Computed values

Mg4ZnGa5 intermetallic [P4/mmm] by r²SCAN → 3d orbital population per Zn atom (occupied states) 10, zinc 3d band centre (filled states only, Fermi level at zero) -7.90 eV, 4s orbital population per Ga atom (occupied states) 1.6, gallium 4s band centre (filled states only, Fermi level at zero) -5.94 eV, 4p orbital population per Ga atom (occupied states) 2.7, gallium 4p band centre (filled states only, Fermi level at zero) -3.30 eV
Zr3PtAl3Si2 [P-62m] by r²SCAN → 3p orbital population per Si atom (occupied states) 3.0, silicon 3p band centre (filled states only, Fermi level at zero) -3.66 eV